Computed values

r2SCAN run on Cs3AlO3 (P21/c) finished: Al-site V_zz = 2.96 ×10²¹ V/m², EFG asymmetry parameter η at the Al site = 0.32, Al quadrupolar coupling constant C_Q (absolute value) = 10.5 MHz, frequency of the uppermost Al NQR line = 3.08 MHz
r2SCAN+U+rVV10 run on KCoBr2F (P21/m) finished: K-site V_zz = 2.13 ×10²¹ V/m², EFG asymmetry parameter η at the K site = 0.13, K quadrupolar coupling constant C_Q (absolute value) = 3.11 MHz, frequency of the uppermost K NQR line = 1.56 MHz, Co-site V_zz = -8.64 ×10²¹ V/m², EFG asymmetry parameter η at the Co site = 0.62
r2SCAN+rVV10 run on LiTlBiCl5 (C2/c) finished: Bi-site V_zz = 11.5 ×10²¹ V/m², EFG asymmetry parameter η at the Bi site = 0.23, Bi quadrupolar coupling constant C_Q (absolute value) = 117 MHz, frequency of the uppermost Bi NQR line = 19.4 MHz
r2SCAN+rVV10 run on Cs2LiAlBi2 (Ibam) finished: Cs-site V_zz = -2.17 ×10²¹ V/m², EFG asymmetry parameter η at the Cs site = 0.37, Cs quadrupolar coupling constant C_Q (absolute value) = 0.180 MHz, frequency of the uppermost Cs NQR line = 0.038 MHz, Li-site V_zz = 0.082 ×10²¹ V/m², EFG asymmetry parameter η at the Li site = 0.43
r2SCAN run on RbY(NH2)4 (C2/c) finished: Rb-site V_zz = 4.87 ×10²¹ V/m², EFG asymmetry parameter η at the Rb site = 0.26, Rb quadrupolar coupling constant C_Q (absolute value) = 15.7 MHz, frequency of the uppermost Rb NQR line = 7.94 MHz, Y-site V_zz = -2.49 ×10²¹ V/m², EFG asymmetry parameter η at the Y site = 0.91
r2SCAN run on CaCrZr2N4 (Cmcm) finished: Ca-site V_zz = -1.59 ×10²¹ V/m², EFG asymmetry parameter η at the Ca site = 0.99, Ca quadrupolar coupling constant C_Q (absolute value) = 1.56 MHz, frequency of the uppermost Ca NQR line = 0.300 MHz, Cr-site V_zz = -2.31 ×10²¹ V/m², EFG asymmetry parameter η at the Cr site = 0.75
r2SCAN+rVV10 run on La6Ru2PtCl3 (C2/m) finished: Ru-site V_zz = -6.72 ×10²¹ V/m², EFG asymmetry parameter η at the Ru site = 0.01, Ru quadrupolar coupling constant C_Q (absolute value) = 74.7 MHz, frequency of the uppermost Ru NQR line = 22.4 MHz
r2SCAN run on Tl2TcClF5 (I4mm) finished: Tl-site V_zz = -7.99 ×10²¹ V/m², EFG asymmetry parameter η at the Tl site = 0.05, Tc-site V_zz = 2.69 ×10²¹ V/m², EFG asymmetry parameter η at the Tc site = 0.00, Tc quadrupolar coupling constant C_Q (absolute value) = 8.40 MHz, frequency of the uppermost Tc NQR line = 1.40 MHz